Calculated properties

monoclinic Tl₂CeP₂S₇ (P2₁/c), (001) slab, top layer TlS, then P | r²SCAN+rVV10 | theoretical gap at face 0.71 eV